With r2SCAN, we obtain for BeSiAsP (space group I212121) a single-crystal elastic constant C44 of 84.6 GPa, a single-crystal elastic constant C55 of 84.8 GPa and a single-crystal elastic constant C66 of 84.0 GPa.
With r2SCAN, we obtain for YAgAl (space group Imm2, orthorhombic) a single-crystal elastic constant C44 of 43.3 GPa, a single-crystal elastic constant C55 of 56.0 GPa and a single-crystal elastic constant C66 of 41.7 GPa.
Calculations on Cd₂SiAs₄ (space group Pnma, orthorhombic) with r2SCAN yield a single-crystal elastic constant C11 of 74.7 GPa, a single-crystal elastic constant C12 of 22.5 GPa, a single-crystal elastic constant C13 of 41.9 GPa, a single-crystal elastic constant C22 of 102 GPa, a single-crystal elastic constant C23 of 38.1 GPa and a single-crystal elastic constant C33 of 92.6 GPa.
Calculations on Ag₂PdF₅ (space group Immm, orthorhombic) with r2SCAN yield a single-crystal elastic constant C11 of 186 GPa, a single-crystal elastic constant C12 of 55.3 GPa, a single-crystal elastic constant C13 of 34.1 GPa, a single-crystal elastic constant C22 of 99.8 GPa, a single-crystal elastic constant C23 of 35.2 GPa and a single-crystal elastic constant C33 of 86.1 GPa.
With r²SCAN+rVV10, we obtain for Ca₆Te₅Se (space group C2/m, monoclinic) a single-crystal elastic constant C46 of 9.6 GPa.
With r2SCAN, we obtain for BaPtGeO₆ (space group P312, trigonal) a single-crystal elastic constant C11 of 204 GPa, a single-crystal elastic constant C12 of 106 GPa, a single-crystal elastic constant C13 of 57.0 GPa, a single-crystal elastic constant C33 of 118 GPa, a single-crystal elastic constant C44 of 34.8 GPa and a single-crystal elastic constant C15 of -17.4 GPa.
With r2SCAN, we obtain for AgAu₄Zn₂Al (space group R-3m, rhombohedral) a single-crystal elastic constant C11 of 176 GPa, a single-crystal elastic constant C12 of 118 GPa, a single-crystal elastic constant C13 of 95.4 GPa, a single-crystal elastic constant C33 of 174 GPa, a single-crystal elastic constant C44 of 13.7 GPa and a single-crystal elastic constant C14 of -14.9 GPa.
Calculations on CsB₇O₁₀(OH)₂ (space group C2/c, monoclinic) with r2SCAN yield a single-crystal elastic constant C11 of 52.4 GPa, a single-crystal elastic constant C12 of 49.5 GPa, a single-crystal elastic constant C13 of 12.4 GPa, a single-crystal elastic constant C22 of 69.2 GPa, a single-crystal elastic constant C23 of 20.0 GPa and a single-crystal elastic constant C33 of 63.8 GPa.
Calculations on Cr₃N (space group C222₁, orthorhombic) with r2SCAN yield a single-crystal elastic constant C44 of 93.8 GPa, a single-crystal elastic constant C55 of 117 GPa and a single-crystal elastic constant C66 of 83.6 GPa.
Calculations on AgInSnTe₄ (space group I-4, tetragonal) with r²SCAN+rVV10 yield a single-crystal elastic constant C16 of 0.1 GPa.
With r2SCAN, we obtain for Ba₂SrTaO₆ (space group P2₁/c, monoclinic) a single-crystal elastic constant C11 of 163 GPa, a single-crystal elastic constant C12 of 96.6 GPa, a single-crystal elastic constant C13 of 71.9 GPa, a single-crystal elastic constant C22 of 143 GPa, a single-crystal elastic constant C23 of 54.8 GPa and a single-crystal elastic constant C33 of 180 GPa.
Calculations on Zr₄PS₅ (space group C2/m, monoclinic) with r2SCAN yield a single-crystal elastic constant C11 of 187 GPa, a single-crystal elastic constant C12 of 41.6 GPa, a single-crystal elastic constant C13 of 21.5 GPa, a single-crystal elastic constant C22 of 169 GPa, a single-crystal elastic constant C23 of 56.3 GPa and a single-crystal elastic constant C33 of 118 GPa.
Calculations on MgNiGe2O6 (space group C2/c) with r²SCAN+U yield a single-crystal elastic constant C11 of 208 GPa, a single-crystal elastic constant C12 of 100 GPa, a single-crystal elastic constant C13 of 94.1 GPa, a single-crystal elastic constant C22 of 168 GPa, a single-crystal elastic constant C23 of 82.2 GPa and a single-crystal elastic constant C33 of 179 GPa.
Calculations on AgCuZrS₃ (space group Cmcm, orthorhombic) with r2SCAN (remark: elastically unstable) yield a single-crystal elastic constant C11 of 150 GPa, a single-crystal elastic constant C12 of 38.9 GPa, a single-crystal elastic constant C13 of 39.4 GPa, a single-crystal elastic constant C22 of 81.2 GPa, a single-crystal elastic constant C23 of 37.1 GPa and a single-crystal elastic constant C33 of 147 GPa.
Calculations on Ag₉BS₆ (space group P1, triclinic) with r2SCAN yield a single-crystal elastic constant C24 of -1.6 GPa, a single-crystal elastic constant C25 of 1.0 GPa, a single-crystal elastic constant C26 of 4.6 GPa, a single-crystal elastic constant C34 of 0.3 GPa, a single-crystal elastic constant C35 of 0.3 GPa and a single-crystal elastic constant C36 of 1.7 GPa.